{"compound": "rhombohedral perovskite AlLaO₃", "method": "PBEsol", "unit cell volume (hexagonal axes, 30 atoms) [Å³]": 323.8}
{"compound": "Li12Cu5Cl9", "space_group": "Amm2", "method": "rev-vdW-DF2", "unit cell volume [Å³]": 820.6, "number of atoms in the cell": 52, "volume per atom [Å³]": 15.78}
{"compound": "GaHg₂AgS₄", "space_group": "No. 121", "method": "HSE06", "unit cell volume (Z = 2) [Å³]": 381.4, "volume per atom [Å³]": 23.84}
{"compound": "HgNa₂Te₂", "space_group": "No. 139", "method": "LDA", "unit cell volume (Z = 2) [Å³]": 337.4, "volume per atom [Å³]": 33.74}
{"compound": "MgPd2Zn", "space_group": "I4/mmm", "method": "r2SCAN", "unit cell volume [Å³]": 117.4, "number of atoms in the cell": 8}
{"compound": "NpO₂F₂", "space_group": "No. 166", "method": "r²SCAN+rVV10", "unit cell volume (hexagonal axes) [Å³]": 226.8, "number of atoms in the cell": 15, "volume per atom [Å³]": 15.12}
{"compound": "LaGaO3", "space_group": "I4/mcm", "method": "SevenNet-l3i5 (machine-learned potential)", "unit cell volume (20 atoms) [Å³]": 241.9}
{"compound": "SnSiO₄", "space_group": "No. 65", "method": "LDA", "unit cell volume [Å³]": 117.0, "number of formula units Z": 2, "volume per atom [Å³]": 9.749}